Simulation summary

## orthorhombic intermetallic Sc2CoRh3Sn2 in #69, under uniaxial strain of -1.5% in the [100] direction
DFT-HSE06 results
density of states within about 0.2 eV of the Fermi energy: 0.438 states/eV per atom

## delafossite PtCoO2(0001)/trigonal HfSe2(0001) stack
r²SCAN+rVV10 results
remark: this method failed a lab check: work of separation
ideal work of separation (W_sep): 2.03 J m-2

## triclinic C20H24N2O6 in #2
r²SCAN+rVV10 results
ΔEf: -0.20 eV per atom

## orthorhombic intermetallic ScZrCo10 in #47
r²SCAN + spin-orbit coupling results
magnetocrystalline anisotropy constant: 3.33 MJ/m³
magnetic anisotropy energy (MAE): 0.32 meV per magnetic atom
anisotropy field Ba: 7.3 T
magnetic hardness parameter: 1.77
upper bound on (BH)_max: 264 kJ/m³
spin-only saturation magnetization μ₀M_s: 1.15 T